{"compound": "KHg2AlTe4", "space_group": "P3_121, #152", "method": "r2SCAN", "heat of formation [eV/atom]": -0.56}
{"compound": "Nb2Rh6B", "space_group": "Fm-3m", "method": "r2SCAN", "Re(ε) at 633 nm": 32, "Im(ε) at 633 nm": 37}
{"compound": "CuReF6", "space_group": "P-1", "method": "r2SCAN", "calculated minimum direct band gap [eV]": 0.39, "calculated Eg (with SOC) [eV]": 0.34}
{"compound": "PtS4F", "space_group": "P-1, #2", "method": "r2SCAN+rVV10", "average Pt Bader charge [e]": 0.30, "average S Bader charge [e]": 0.09, "average F Bader charge [e]": -0.66}
{"compound": "silver iron disulfide", "space_group": "Pna2_1, #33", "method": "r2SCAN", "crystal density [g/cm^3]": 4.54, "E_hull (compound itself excluded from the hull) [meV per atom]": -29, "crystal binding energy relative to isolated atoms [eV/atom]": 3.80, "measured": "AgFeS2 (chalcopyrite, I-42d): density 4.53 g/cm³"}
{"compound": "Sr3Ge2O7", "space_group": "I4/mmm", "method": "r2SCAN", "electron–LO-phonon coupling constant αe": 1.70, "conduction-band polaron binding energy [meV]": 124, "electron polaron effective mass [m0]": 0.53, "Fröhlich polaron coupling constant for holes": 4.05, "h⁺ polaron binding energy [meV]": 306}
{"compound": "Ag7Au3Ga", "space_group": "P3m1, #156", "method": "r2SCAN", "modulus of rigidity [GPa]": 24.8, "elastic modulus (E) [GPa]": 68.7, "negative ratio of transverse to axial strain": 0.39, "crystal density [g/cm^3]": 11.8, "inverse volume compressibility [GPa]": 102, "elastic anisotropy index Aᵁ": 1.3}
{"compound": "Co3MoN4", "space_group": "Pmn2_1, #31", "method": "PET-OMat-S (machine-learned potential)", "wavenumber of the lowest-lying optical phonon at the Brillouin zone centre (negative if imaginary) [cm^-1]": -78.35}
{"compound": "amorphous Ta87Ti13 oxide", "method": "r2SCAN+rVV10", "remark": "a learned potential made the glass", "optical dielectric constant": 4.44, "static relative permittivity": 23.5}
{"compound": "BiRe2O6", "space_group": "C2/c, #15", "method": "r2SCAN", "average imaginary part of the interband relative permittivity (800–2500 nm)": 13}
{"compound": "LuMoO4", "space_group": "C2/c", "method": "r2SCAN+U", "square root of the a-axis mean-square displacement of O at 298 K [Å]": 0.077, "RMS atomic displacement (O, b axis, 298 K) [Å]": 0.075, "rms displacement of O along c at 298 K [Å]": 0.077}
{"compound": "BaMgIn3", "space_group": "I-4m2, #119", "method": "r2SCAN", "wavenumber of the lowest-lying optical phonon at the Brillouin zone centre (negative if imaginary) [cm^-1]": 48.69}
{"compound": "ordered Ga0.25Al0.75N", "space_group": "Cm, #8", "system": "Si_Al center, site 2a at 0.5 0 0.5, in the growth that favours it most", "method": "r2SCAN with HSE06 band edges", "formation energy with the Fermi level at midgap [eV]": -0.18}
{"compound": "Nb2Pd8Pt", "space_group": "C2/m", "method": "r2SCAN", "D(EF) with spin-orbit interaction [per eV per atom]": 0.64}
{"compound": "Cs3AgI2", "space_group": "P-3m1, #164", "system": "(01-14) face", "method": "r2SCAN", "E_surf [J m-2]": 0.15}
{"compound": "orthorhombic YFO", "system": "(121) face, O termination above 2 O, O and O, from the bulk band edges", "method": "HSE06", "surface ionization potential [eV]": 7.13}
{"compound": "Sc3Ni2Zn9", "space_group": "Immm, #71", "method": "r2SCAN", "ratio of the second-largest to the largest principal plasma energy": 0.87, "fraction of incident solar radiation absorbed by a flat surface [%]": 35, "luminous transmittance in daylight (10 nm film) [%]": 31, "negative of the ratio of the real to the imaginary part of the permittivity at 800 nm": 0.72, "reflectance at 800 nm [%]": 70, "800 nm reflectivity contrast between light polarizations [points]": 15}
{"compound": "LiTlMnCl4", "space_group": "P2_1/m, #11", "method": "r2SCAN+U+rVV10", "hole effective mass along c [m0]": 1.3, "hole effective mass along a* [m0]": 7.6, "hole effective mass along the b axis [m0]": 12}
{"compound": "Sr(In0.375Y0.625)2O4", "space_group": "Pnma, #62", "system": "chemically disordered alloy", "method": "r2SCAN", "heat of mixing [meV per atom]": 15.3, "interaction parameter Ω [eV per shared site]": 0.229, "crystal density [g/cm^3]": 5.85, "unit-cell volume increase over the Vegard value [%]": 0.2}
{"compound": "Nb3Sb2Te5", "space_group": "I-43m, #217", "method": "r2SCAN", "electric field gradient (EFG) Vzz at niobium nuclei [×10²¹ V/m²]": -6.86, "Nb-site field-gradient asymmetry parameter": 0.30, "magnitude of the Nb quadrupole coupling constant [MHz]": 53.1, "highest pure quadrupole resonance frequency of niobium [MHz]": 8.78, "electric field gradient (EFG) Vzz at antimony nuclei [×10²¹ V/m²]": 35.8, "Sb-site field-gradient asymmetry parameter": 0.00}
{"compound": "TiRuIr2", "space_group": "P4/mmm, #123", "method": "MACE-MPA-0 (machine-learned potential)", "wavenumber of the lowest-lying optical phonon at the Brillouin zone centre (negative if imaginary) [cm^-1]": 111.2}
{"compound": "Zr6MoZn5", "space_group": "Cmmm, #65", "method": "r2SCAN", "calculated band gap [eV]": 0.00}
{"compound": "columbite-type nickel(II) metavanadate", "space_group": "Pbcn, #60", "system": "(110) face, O termination above O and NiV", "method": "r2SCAN+U", "energy of occupied surface states above the valence band maximum [eV]": 0.43, "mean tensile surface stress (τ11 + τ22)/2 [N/m]": 0.1}
{"compound": "InTaI6", "space_group": "C2/m", "method": "r2SCAN+rVV10", "indium 5s occupation number per atom": 1.7, "band center ε_5s − EF of occupied In states [eV]": -4.03, "indium 5p occupation number per atom": 1.2, "tantalum 5d occupation number per atom": 3.7, "iodine 5p occupation number per atom": 5.2, "band center ε_5p − EF of occupied I states [eV]": -3.15}